Simulation summary

DFT-HSE06 gives distorted-rutile niobium dioxide in I4₁/a, #88 a calculated band gap Eg of 1.5 eV. As measured, it has a band gap of 0.88 eV.
WC predicts that CaTiN₂ in P4/nmm, #129 has a calculated band gap Eg of 0.7 eV.
DFT-PBEsol predicts that the (101) face of ordered Rb₂S₀.₅Se₀.₅ in P4/mmm, #123 (13.5 Å thick) has a calculated band gap Eg of 1.8 eV.
DFT-r2SCAN gives KLi₃GeO₄ in P1̄, #2 a calculated band gap Eg of 4.9 eV.
DFT-HSE06 predicts that the (101) surface of Mg5Au3 in I4/mcm (11.9 Å film) has a calculated band gap Eg of 0.0 eV.
DFT-HSE06 predicts that CsBiMn₄Te₃ in Amm2, #38 has a calculated band gap Eg of 1.7 eV.
r²SCAN+SOC gives LuSc₅N₆ in P3̄m1, #164 a calculated band gap Eg of 0.2 eV.
HSEsol predicts that RuCu2Al in F-43m has a calculated band gap Eg of 0.0 eV.